1H-CaAlSi (P-6m2); DFT (r2SCAN); unit-cell volume: 66.93 Å³; number of formula units Z: 1; volume per atom: 22.31 Å³